DFT results

1. Mg2ZnO3 in I4/mmm: r2SCAN meta-GGA unit-cell volume 113.0 Å³, number of atoms in the cell 12